SiC in P63/mmc by GFN1-xTB (tight binding) -> conventional cell volume 69.53 Å³, number of formula units Z 2
defect chalcopyrite CdGa2Te4 in I-4 by SevenNet-l3i5 (machine-learned potential) -> conventional cell volume 472.8 Å³, number of formula units Z 2